Calculated properties

At the r2SCAN meta-GGA level, ZrTiNi (No. 129) shows a Re ε_r at 633 nm wavelength of 3.6 and an imaginary part of the dielectric function at 633 nm of 22.